r²SCAN+rVV10 gives SrCaRhGa (space group R3m) a shear modulus of 10.1 GPa, a Young's modulus of 27.3 GPa, a Poisson ratio of 0.36, a density of 4.14 g/cm³, a hydrostatic bulk modulus of 27.0 GPa and a universal anisotropy index of 1.8.

DFT (r2SCAN) predicts that Ti5S8 (space group C2/m) has a shear modulus of 52.5 GPa, a Young's modulus of 127 GPa, a Poisson ratio of 0.21, a density of 3.49 g/cm³, a hydrostatic bulk modulus of 73.2 GPa and a universal anisotropy index of 0.14.

DFT (r2SCAN) predicts that cubic Rh2MgGe (space group Fm-3m, No. 225) has a shear modulus of 79.5 GPa, a Young's modulus of 208 GPa, a Poisson ratio of 0.31, a density of 9.07 g/cm³, a hydrostatic bulk modulus of 183 GPa and a universal anisotropy index of 0.01.

r²SCAN+rVV10 predicts that Bi3AsTe3 (space group P21/m) has a shear modulus of 18.3 GPa, a Young's modulus of 45.3 GPa, a Poisson ratio of 0.24, a density of 7.70 g/cm³, a hydrostatic bulk modulus of 27.2 GPa and a universal anisotropy index of 1.1.

DFT (r2SCAN) predicts that monoclinic AlAuAg2F6 (space group C2/m, No. 12) has a shear modulus of 18.7 GPa, a Young's modulus of 50.9 GPa, a Poisson ratio of 0.36, a density of 6.79 g/cm³, a hydrostatic bulk modulus of 53.4 GPa and a universal anisotropy index of 3.3.

DFT (r2SCAN) predicts that HoCoSn (space group Pnma) has a shear modulus of 51.0 GPa, a Young's modulus of 126 GPa, a Poisson ratio of 0.24, a density of 9.19 g/cm³, a hydrostatic bulk modulus of 78.6 GPa and a universal anisotropy index of 0.24.

DFT (r2SCAN) gives monoclinic AlIn2 (space group C2/c, No. 15) a shear modulus of 8.8 GPa, a Young's modulus of 25.0 GPa, a Poisson ratio of 0.42, a density of 6.08 g/cm³, a hydrostatic bulk modulus of 50.1 GPa and a universal anisotropy index of 0.36.

DFT (r2SCAN) gives GdSiBO5 (space group P31) a shear modulus of 84 GPa and a Young's modulus of 216 GPa.

r²SCAN+rVV10 gives orthorhombic Sr3GeBr2 (space group Immm, No. 71) a shear modulus of 17.0 GPa, a Young's modulus of 42.4 GPa, a Poisson ratio of 0.25, a density of 4.12 g/cm³, a hydrostatic bulk modulus of 27.0 GPa and a universal anisotropy index of 0.97.

DFT (r2SCAN) predicts that monoclinic In2Zn3Pd4 (space group C2/m, No. 12) has a shear modulus of 31.8 GPa, a Young's modulus of 88.5 GPa, a Poisson ratio of 0.39, a density of 10.1 g/cm³ and a hydrostatic bulk modulus of 133 GPa.

DFT (r2SCAN) gives tetragonal AlHfIr2 (space group P4/mmm, No. 123) a shear modulus of 110 GPa, a Young's modulus of 286 GPa, a Poisson ratio of 0.30, a density of 16 g/cm³, a hydrostatic bulk modulus of 236 GPa and a universal anisotropy index of 0.25.

Experimentally, FeAsSe (arsenopyrite type, P21/c) has a density of 7.24 g/cm³ (298 K, X-ray density). DFT (r2SCAN) predicts that monoclinic FeAsSe (space group P21, No. 4) has a shear modulus of 111 GPa, a Young's modulus of 260 GPa, a Poisson ratio of 0.18, a density of 7.37 g/cm³, a hydrostatic bulk modulus of 133 GPa and a universal anisotropy index of 0.25.